DFT results

1. Ca2AuZn6 [P-3m1]: r2SCAN (remark: elastically unstable) density 6.72 g/cm³
2. K$_2$VSbSe$_2$S$_3$ [Pm]: r2SCAN+rVV10 density 3.23 g/cm³, energy above competing phases 30 meV/atom, cohesive energy 3.68 eV/atom
3. Sc$_2$Au$_5$Al [P4/mmm]: r2SCAN density 12.73 g/cm³, energy above competing phases 141 meV/atom, cohesive energy 4.21 eV/atom, states at Fermi level 0.56 per eV per atom
4. amorphous Sb30Ga23Te47: r2SCAN+rVV10 (remark: a learned potential made the glass) density 5.69 g/cm³
5. Ca$_2$Al$_2$Sn$_2$O$_9$ [Pbcn]: r2SCAN+rVV10 density 4.68 g/cm³, energy above competing phases -6 meV/atom, cohesive energy 5.81 eV/atom
6. Ti$_4$CO$_2$ [I4/mmm]: r2SCAN+rVV10 density 5.10 g/cm³, energy above competing phases 89 meV/atom, cohesive energy 6.67 eV/atom, states at Fermi level 0.62 per eV per atom
7. Ba$_6$SrCuSn$_8$O$_{24}$ [Pmm2]: r2SCANh density 6.90 g/cm³, energy above competing phases 50 meV/atom
8. Sr4CuAsS3 [P63/mmc]: r2SCAN density 4.18 g/cm³, cohesive energy 4.49 eV/atom
9. NaZn$_2$O$_2$ [I4/mmm]: r2SCAN density 3.98 g/cm³, energy above competing phases 474 meV/atom, cohesive energy 2.91 eV/atom, states at Fermi level 0.17 per eV per atom
10. ReAl [P4/nmm]: r2SCAN density 12.55 g/cm³, energy above competing phases -25 meV/atom, cohesive energy 5.93 eV/atom, states at Fermi level 0.15 per eV per atom
11. GeSiTe$_3$ [P$\bar{3}$1m]: r2SCAN+rVV10 density 5.54 g/cm³, energy above competing phases 10 meV/atom, cohesive energy 3.34 eV/atom, states at Fermi level 0.46 per eV per atom
12. FeAlSi [Cmcm], no spin: r2SCAN density 4.90 g/cm³, cohesive energy 4.56 eV/atom, states at Fermi level 0.237 per eV per atom
13. Hf$_2$CuSi$_3$ [Amm2]: r2SCAN density 8.90 g/cm³, energy above competing phases 10 meV/atom, cohesive energy 5.70 eV/atom, states at Fermi level 0.33 per eV per atom
14. KLi$_2$Pt$_6$Al$_{12}$ [R$\bar{3}$m]: r2SCAN density 6.88 g/cm³, energy above competing phases 15 meV/atom, cohesive energy 4.75 eV/atom, states at Fermi level 0.32 per eV per atom
15. (NO$_2$)B$_2$F$_7$ [C2]: r2SCAN+rVV10 density 2.23 g/cm³, energy above competing phases 12 meV/atom, cohesive energy 4.65 eV/atom
16. Co$_2$RhSb$_3$ [P6$_3$/mcm]: r2SCAN+rVV10 density 9.35 g/cm³, energy above competing phases 104 meV/atom, cohesive energy 4.22 eV/atom, states at Fermi level 0.47 per eV per atom
17. Ho$_4$PdGa$_{12}$ [Im$\bar{3}$m]: r2SCAN density 8.58 g/cm³, energy above competing phases -14 meV/atom, states at Fermi level 0.18 per eV per atom
18. melt-quenched amorphous Si$_{0.57}$Al$_{0.43}$O$_{0.949}$N$_{0.557}$: r2SCAN+rVV10 (remark: a learned potential made the glass) density 2.901 g/cm³, Young's modulus 167.149 GPa, mean coordination of the cations 4.136, mean bond length 1.749 Å, formation energy -2.297 eV/atom
19. Ba$_5$Gd$_8$Co$_4$O$_{21}$ [I4/m]: r2SCAN+U density 7.51 g/cm³
20. pyroxene-type BiGaO$_3$: r2SCAN+rVV10 density 7.93 g/cm³, energy above competing phases 16 meV/atom, cohesive energy 4.57 eV/atom
21. melt-quenched amorphous Si$_{0.51}$B$_{0.32}$Al$_{0.17}$O$_{1.528}$N$_{0.151}$: r2SCAN+rVV10 (remark: a learned potential made the glass) density 2.250 g/cm³, Young's modulus 66.242 GPa, mean coordination of the cations 3.661, mean bond length 1.588 Å, formation energy -2.648 eV/atom
22. AcWN3 [R3m]: r2SCAN density 11.06 g/cm³, energy above competing phases -80 meV/atom, cohesive energy 6.37 eV/atom
23. amorphous P12Ge11As9Se68: r2SCAN+rVV10 (remark: a learned potential made the glass) density 4.060 g/cm³, Young's modulus 16.339 GPa, mean coordination 2.433, mean bond length 2.361 Å, formation energy -0.060 eV/atom
24. Pr2Ni2Cd [P4/mbm]: r2SCAN density 7.78 g/cm³, energy above competing phases 22 meV/atom, states at Fermi level 0.63 per eV per atom